Simulation summary

At the revPBE+D3 level, CdSiP2 (I-42d) shows a unit-cell volume of 328.2 Å³, a number of atoms in the cell of 16 and a volume per atom of 20.51 Å³. According to AM05, titanium aluminide (No. 166) has a cell volume V (hexagonal axes) of 97.75 Å³ and a number of formula units Z of 3. According to vdW-DF3-opt1, MgAu5 (No. 189) has a conventional cell volume of 103.5 Å³, a number of formula units Z of 1 and a volume per atom of 17.25 Å³. According to vdW-DF-cx, ZrTiN2 (No. 123) has a cell volume V of 43.16 Å³ and a number of formula units Z of 1. At the r2SCAN+rVV10 level, C13H19Cl2NO (P-1) shows a cell volume of 671.0 Å³ and a number of formula units Z of 2. According to PET-OMat-S (machine-learned potential), FeGa13 (C2/m) has a unit-cell volume of 509.9 Å³, a number of formula units Z of 2 and a volume per atom of 18.21 Å³. According to r2SCAN+rVV10, PbGeClF3 (No. 198) has a cell volume V (Z = 4) of 445.9 Å³. According to SG4, Ca3LaPd2Zn4 (No. 5) has a unit cell volume of 431.8 Å³ and a number of formula units Z of 2. According to r2SCAN meta-GGA, Sc2MoO6 (No. 14) has a cell volume of 424.4 Å³, a number of atoms in the cell of 36 and a volume per atom of 11.79 Å³. At the rVV10 level, Nb4Te3SeS4 (No. 6) shows a volume of the conventional unit cell of 274.6 Å³ and a number of atoms in the cell of 12. According to EAM (force field), Ni3Cu7 (No. 12) has a cell volume V (Z = 2) of 231.2 Å³. At the PBE+U level, Mn2AsPO8 (No. 7) shows a volume of the unit cell of 394.3 Å³ and a number of formula units Z of 2. According to HSE06+D3, Zn2P2SeS5 (No. 11) has a unit-cell volume of 390.0 Å³, a number of formula units Z of 2 and a volume per atom of 19.50 Å³. According to r2SCAN meta-GGA, BaSrNi2Zn2Si4 (No. 21) has a cell volume of 363.5 Å³ and a number of formula units Z of 2. At the PET-MAD-S 1.6 (machine-learned potential) level, potassium niobate (No. 221) shows a conventional cell volume of 64.09 Å³ and a number of formula units Z of 1. At the DFT (PBE) level, Zn4Se3O (Amm2) shows a cell volume V of 341.7 Å³ and a number of atoms in the cell of 16. According to mBEEF, Cs2ScAlTe4 (No. 5) has a conventional cell volume (Z = 2) of 738.4 Å³. According to PBE+D3(BJ), Ca2ZnF6 (No. 71) has a conventional cell volume of 229.0 Å³ and a number of formula units Z of 2. According to r2SCAN meta-GGA, W2Tc2H3 (Pbam) has a unit cell volume of 131.0 Å³ and a number of formula units Z of 2. At the r2SCAN meta-GGA level, Ca3Co7Ni2B6 (Cmmm) shows a cell volume V of 385.9 Å³, a number of formula units Z of 2 and a volume per atom of 10.72 Å³. According to r2SCAN meta-GGA, TiSe5 (No. 63) has a unit cell volume of 612.7 Å³ and a number of formula units Z of 4. At the r2SCAN+D3 level, monoclinic samarium niobate shows a cell volume (Z = 4) of 307.4 Å³. At the r2SCAN+rVV10 level, Hf5CSb3 (No. 193) shows a cell volume V of 342.5 Å³, a number of formula units Z of 2 and a volume per atom of 19.03 Å³. According to MACE-MPA-0 (machine-learned potential), platinum has a unit-cell volume (4 atoms) of 62.88 Å³. According to HSE06 hybrid DFT, W2Pt (No. 140) has a unit cell volume of 194.2 Å³, a number of formula units Z of 4 and a volume per atom of 16.18 Å³. According to rev-vdW-DF2, SnSeTe (P3m1) has a unit cell volume of 86.86 Å³ and a number of atoms in the cell of 3. At the r2SCAN meta-GGA level, Na13Nb4O17 (P-1) shows a cell volume V of 407.3 Å³ and a number of atoms in the cell of 34. At the HSE06+D3 level, K2Na2Sn2Sb2IBr (R3m) shows a volume of the unit cell (hexagonal axes) of 955.5 Å³ and a number of formula units Z of 3. At the r2SCAN meta-GGA level, HfSc2Pt2Ag3 (No. 38) shows a volume of the unit cell of 301.8 Å³ and a number of atoms in the cell of 16. At the revTPSS level, Mn3Ni (No. 139) shows a cell volume of 88.08 Å³ and a number of formula units Z of 2. At the HSE06 hybrid DFT level, SbGaO2S (No. 99) shows a cell volume (Z = 1) of 77.07 Å³. According to r2SCAN meta-GGA, Rb2PtC2 (P-3m1) has a unit cell volume (5 atoms) of 131.4 Å³.